First-principles data

## L12 PtFe$_3$ (Pm$\bar{3}$m, #221)
PET-OMat-S (machine-learned potential) results
cell volume V: 52.23 Å³
number of formula units Z: 1

## cubic barium bismuth oxide (Fm$\bar{3}$m, #225)
DFT-PBEsol results
volume of the conventional unit cell: 665.1 Å³
number of formula units Z: 8

## CSi7 (R3m)
GFN1-xTB (tight binding) results
unit-cell volume (hexagonal axes): 462.7 Å³
number of formula units Z: 3

## Al$_4$Ni$_2$RhIr (R$\bar{3}$m, #166)
HISS+SOC results
conventional cell volume (hexagonal axes): 300.2 Å³
number of formula units Z: 3

## SrGe2I6 (C2/m)
rev-vdW-DF2 results
volume of the conventional unit cell (18 atoms): 708.4 Å³

## Pb3CdSe4 (P4/mmm)
PET-MAD-S 1.6 (machine-learned potential) results
cell volume V: 224.5 Å³
number of atoms in the cell: 8
volume per atom: 28.07 Å³

## KOsF6 (R-3)
vdW-DF-cx results
unit cell volume (hexagonal axes): 371.8 Å³
number of formula units Z: 3

## Cd4SeTe3 (P4/mmm)
DFT-r2SCAN results
conventional cell volume: 215.5 Å³
number of atoms in the cell: 8
volume per atom: 26.93 Å³

## B20 SnRh
PET-OMat-S (machine-learned potential) results
conventional cell volume (Z = 4): 140.9 Å³

## caesium antimony bromide (P$\bar{3}$m1, #164)
DFT-PBEsol results
volume of the unit cell (Z = 1): 514.2 Å³

## Ta3NbW8 (Cm)
DFT-r2SCAN results
cell volume (24 atoms): 395.9 Å³

## Pd$_2$ThSi$_2$ (I4/mmm, #139)
DFT-r2SCAN results
unit cell volume: 178.5 Å³
number of atoms in the cell: 10
volume per atom: 17.85 Å³

## InSbSe (C2/m, #12)
DFT-r2SCAN results
cell volume V (12 atoms): 378.2 Å³

## ordered Ge$_{0.625}$Sn$_{0.375}$ (P3m1, #156)
PET-OMat-S (machine-learned potential) results
conventional cell volume: 228.2 Å³
number of atoms in the cell: 8
volume per atom: 28.53 Å³

## Cu$_2$CaO$_2$ (I4$_1$/amd, #141)
DFT-PBEsol results
cell volume V (20 atoms): 255.6 Å³

## vacancy-ordered double perovskite cesium hexaiodoplatinate(IV)
DFT-PBEsol results
volume of the conventional unit cell (Z = 4): 1438 Å³
volume per atom: 39.94 Å³

## Co$_3$Nb$_3$Ge$_2$Si (P$\bar{6}$2m, #189)
PET-OMat-S (machine-learned potential) results
conventional cell volume (9 atoms): 126.9 Å³

## K$_3$CO$_3$F (R$\bar{3}$c, #167)
DFT-PBE results
cell volume V (hexagonal axes, 48 atoms): 814.5 Å³
volume per atom: 16.97 Å³

## IrNiSc$_2$ (Cmmm, #65)
DFT-r2SCAN results
unit cell volume (8 atoms): 129.4 Å³

## Cu$_5$PtCo (Cm, #8)
DFT-PBEsol results
conventional cell volume: 166.0 Å³
number of formula units Z: 2

## sodium hexachloromolybdate(III) (P$\bar{3}$1c, #163)
r2SCAN+U+rVV10 results
unit-cell volume (Z = 2): 487.8 Å³

## PbZr$_3$Sr$_4$O$_{12}$ (Im$\bar{3}$m, #229)
MACE-MPA-0 (machine-learned potential) results
unit cell volume: 600.3 Å³
number of formula units Z: 2

## Lu2Fe3O7 (Pnnm)
DFT-r2SCAN results
conventional cell volume: 576.5 Å³
number of formula units Z: 4

## PaSrRb$_2$Te$_4$ (P2/m, #10)
r2SCAN+rVV10 results
cell volume V (Z = 1): 318.8 Å³